First-principles data

1. LiAsF6 in R-3: r2SCAN+U energy of formation -2.60 eV per atom
2. monoclinic Rb2Li4O3 in #12: r2SCAN+rVV10 bulk modulus 30 GPa
3. orthorhombic HgBr2 in #62: r2SCAN+rVV10 density 6.38 g/cm³, energy above competing phases 8 meV/atom, cohesive energy 1.77 eV/atom [experiment: HgBr2 (Cmc21): cohesive energy = 109.1 kcal/mol, or 1.577 eV per atom (298 K); HgBr2 (rhombic, Cmc21): density = 6.05 g/cm³]
4. cubic Li2MgH4 in #227, temperature: 600, bands: hse06, doping: 21: Boltzmann transport at a constant relaxation time (r2SCAN's bands fitted to HSE06's, with spin-orbit coupling) Seebeck coefficient with 10²¹ electrons per cm³ at 600 K from the bands alone -139 μV/K, conductivity mass with 10²¹ electrons per cm³ at 600 K 0.83 mₑ, complexity factor with 10²¹ electrons per cm³ at 600 K 6.0, peak power factor with electrons at 600 K for 10 fs 65.3 μW/(cm K²), peak power factor with electrons at 600 K for 10 fs along the best axis 65.3 μW/(cm K²), ratio of the best axis's peak power factor with electrons at 600 K to the worst axis's at that doping 1.0
5. monoclinic BiNbO4 in #13: HSE06, of the electrons alone, at long wavelengths birefringence 0.251, refractive index 2.410
6. orthorhombic LiCu2Br3 in #44: DD-r2SCANH with spin-orbit coupling excess of the least direct gap over the band gap by DD-r2SCANH 0.00 eV
7. hexagonal RbSnAs in #186: DFT-PBEsol calculated smallest direct gap 0.468 eV
8. CsCl-type PdCu: DFT-PBEsol mean Fermi velocity 3.714 10⁵ m/s, Drude plasma energy (mean over directions) 5.999 eV, resistivity times mean free path, ρλ (mean over directions) 8.578 10⁻¹⁶ Ω m²